Calculated properties

When SrAg2Au4 (space group I4/mmm, #139) is calculated with r2SCAN, the optical absorption per unit volume of a small spherical particle in water between 400 and 700 nm is 30 μm²/μm³ and the optical absorption per unit volume of a small spherical particle in water between 700 and 1350 nm is 4.6 μm²/μm³.
We ran HSE06 on Ni2Cu2Al (space group I4/mmm) (+1% biaxial strain in the (001) plane) (remark: doubtful: it relaxed to a cell whose proportions differ from the given one's by over 8%) and found that its volume is 11.6 Å³ per atom.
When Sr2PdPtN2 (space group Pmmm, #47) is calculated with r2SCAN, the average Bader volume of Sr is 17.7 Å3, the average Bader volume of Pd is 24.2 Å3, the average Bader volume of Pt is 26.6 Å3 and the average Bader volume of N is 13.3 Å3.
When FeB-type zirconium monosilicide is calculated with PBEsol, the shear modulus of elasticity is 100 GPa and the Young modulus is 246 GPa.
We ran r2SCAN on Li4OsH6 (space group R-3c, #167) and found that its electron effective mass is 0.78 m0.
When Ti3MoIr2 (space group Cmmm, #65) is calculated with PBEsol, the lowest optical phonon frequency at Γ (imaginary shown as negative) is 112.2 cm⁻¹.
When Ba2La2CoTe2O12 (space group R-3) is calculated with r2SCAN+U, the second-order elastic constant C11 is 203 GPa, the second-order elastic constant C12 is 89.2 GPa, the second-order elastic constant C13 is 60.7 GPa, the second-order elastic constant C33 is 156 GPa, the second-order elastic constant C44 is 49.7 GPa and the second-order elastic constant C14 is 12.9 GPa.
When Rb3VO3S (space group P21/m) is calculated with r2SCAN, the n(Rb 4p) per atom summed over filled states is 6.0, the Rb 4p-band center vs. VBM (occupied states) is -9.69 eV, the n(V 3d) per atom summed over filled states is 3.1, the V 3d-band center vs. VBM (occupied states) is -2.92 eV, the n(O 2p) per atom summed over filled states is 4.9 and the O 2p-band center vs. VBM (occupied states) is -2.14 eV.
When MgZnW2N4 (space group Imm2, #44) is calculated with r2SCAN, the volume is 9.8 Å³ per atom.
We ran r2SCAN on AlB2-type MgB2 (space group P6/mmm) and found that its N(E) within ~0.4 eV of E_F is 0.201 states/eV per atom.
We ran r2SCAN+rVV10 on AgNbO3 (space group R3c) and found that its orientation-averaged dn/dp is 9.74 10⁻³ per GPa, its largest stress-optical coefficient is 93.32 per TPa, its largest longitudinal-mode acousto-optic figure of merit is 21.20 10⁻¹⁵ s³/kg and its max. Brillouin FOM (n⁷p²/ρv) is 1598 10⁻⁹ m² s/kg.
We ran HSE06+SOC on holes in TiNb(PO4)3 (space group R3c) (remark: The holes are so heavy that they may hop rather than move in bands, which the calculation assumes) and found that its thermopower at 900 K for a doping level of 1e+18 cm⁻³ is 825 uV/K, its thermopower at 900 K for a doping level of 1e+19 cm⁻³ is 627 uV/K, its thermopower at 900 K for a doping level of 1e+20 cm⁻³ is 428 uV/K and its thermopower at 900 K for a doping level of 1e+21 cm⁻³ is 231 uV/K.
We ran r2SCAN on Ca3Al2Sn4 (space group C2/m) and found that its total DOS at the Fermi energy calculated with SOC is 0.14 per eV per atom.
We ran r2SCAN+rVV10 with HSE06 band edges on GST(0001) covered by Nb3Au(100), fit 2 (remark: this method failed a lab check: a barrier's change between two metals on one substrate) and found that its n-type barrier height is 0.451 eV and its p-type barrier height is -0.119 eV.
When CaAsSe3 (space group P21/c, #14) is calculated with r2SCAN+rVV10, the E_hull is 69 meV/atom, the atomization energy per atom is 3.61 eV/atom and the density is 4.52 g/cm^3.
We ran r2SCAN+rVV10 on C8H4Br2O2 (space group C2/c) and found that its formation energy per atom is -0.05 eV/atom.
When BaSn2Ge2 (space group I4/mmm, #139) is calculated with r2SCAN, the unscreened free-electron (Drude) plasma energy is 4.89 eV, the lowest bare plasma energy over all polarisations is 3.35 eV, the position of the lowest plasmon resonance is 11.67 eV, the quasi-static Q_LSPR (−ε_1/ε_2) at 633 nm is 0.11, the solar-weighted absorptance of an optically thick sample is 35 % and the visible transmittance T_vis at a film thickness of 10 nm is 19 %.
We ran PET-MAD-S 1.6 (machine-learned potential) on Ba2Au3Si (space group Pmm2, #25) and found that its lowest optical phonon frequency at Γ (imaginary shown as negative) is 54.11 cm⁻¹.
When scandium chloride (ScCl3) (space group R-3, #148) is calculated with r2SCAN+rVV10, the Sc–Cl nearest-neighbor distance is 2.49 Å.
We ran HSE06 on a random alloy of Y1.5Lu0.5O3 (space group Ia-3, #206) and found that its calculated band gap is 5.55 eV.
We ran r2SCAN+U on CuFe2(P2O7)2 (space group P21/c, #14) and found that its second-order elastic constant C46 is 8.9 GPa.
When 3R-zirconium dichloride (calculated at 600 K) is calculated with r2SCAN+rVV10, the 100 × F_cubic/F_harmonic at classical thermal displacements is 22, the Γ_4ph as a percentage of Γ_total for heat-carrying phonons is 8 and the percentage of κ_lat carried by phonon coherences is 0.00.
When La6Ni2Al (space group Immm, #71) is calculated with r2SCAN, the unscreened free-electron (Drude) plasma energy is 2.00 eV, the lowest bare plasma energy over all polarisations is 1.82 eV, the position of the lowest plasmon resonance is 11.09 eV, the quasi-static Q_LSPR (−ε_1/ε_2) at 633 nm is 0.29, the solar-weighted absorptance of an optically thick sample is 37 % and the visible transmittance T_vis at a film thickness of 10 nm is 23 %.
We ran TASK on ZnBeO2 (space group I-42d, #122) and found that its calculated energy difference ΔE_g between the smallest direct and fundamental band gaps in TASK is 0.00 eV.
When Rb3Ba2UTe6 (space group C2/m, #12) is calculated with r2SCAN+rVV10 shifted to the HSE06 gap, the refractive index (589 nm, nearly ⊥ ab plane) is 2.39, the RI at 589 nm (along b) is 2.54 and the n (λ = 589 nm, E at 3° to a) is 2.67.
When K3VCl7 (space group Cm, #8) is calculated with HSE06, the calculated E_g^dir is 2.23 eV.
We ran r2SCAN on Y2CoSi2 (space group C2/m, #12) and found that its volume is 18.9 Å³ per atom.
When La3GdO4Cl4 (space group Pmm2, #25) is calculated with r2SCAN, the E_hull is 7 meV/atom, the atomization energy per atom is 6.17 eV/atom and the density is 5.65 g/cm^3.
We ran r2SCAN+U shifted to the HSE06 gap on MgCrV(PO4)2(OH)2 (space group P-1, #2) and found that its threshold energy for direct absorption of 1 per micrometer is 4.40 eV, its calculated absorption threshold measured from the band-gap energy is 1.15 eV, its threshold energy for direct absorption of 10 per micrometer is 4.59 eV, its optical absorption coefficient for vertical transitions at a wavelength of 589 nm is 0.00 per μm and its ideal solar cell efficiency for a 0.5 μm thick absorber with direct absorption only is 0.4 %.
When ZnAl2GeN4 (space group Pmn21) (temperature: 300, grain: 20, mass of: Al, mass: 69.7) is calculated with Boltzmann equation in r2SCAN, with Al's mass set to 69.7, the directionally averaged κ_L at 300 K from the r2SCAN phonon BTE with one element's mass altered is 93.35 W/m-K, the maximum directional κ_L at 300 K from the r2SCAN phonon Boltzmann transport equation with one element's mass modified is 100.00 W/m-K, the lowest directional κ_L at 300 K (r2SCAN, phonon BTE, mass of one element altered) is 89.39 W/m-K, the ratio of κ_ph along the most conductive direction to that along the least conductive at 300 K with one element assigned a different mass (Boltzmann transport, r²SCAN meta-GGA) is 1.12, the r2SCAN BTE isotope-pure κ_ph at T = 300 K, averaged over directions, with one element assigned a different mass is 100.17 W/m-K and the r²SCAN BTE mode-averaged phonon linewidth normalized by frequency at 300 K with mass substitution on one element is 0.44 %.
When Ta11W (space group Cmmm) is calculated with r2SCAN, the ħω_p is 6.86 eV, the root-mean-square Fermi velocity is 5.29 ×10⁵ m/s, the interconnect figure of merit ρλ is 5.93 ×10⁻¹⁶ Ω m², the min. plasma freq. is 6.30 eV, the largest principal value of ω_p is 7.77 eV and the ρ × λ (best axis) is 4.59 ×10⁻¹⁶ Ω m².
We ran PET-OMat-S (machine-learned potential) on FePt2Ni (space group P4/mmm, #123) ((001)-plane biaxial strain: +1%, cell clamped out of plane) and found that its lowest optical phonon frequency at Γ (imaginary shown as negative) is 92.66 cm⁻¹.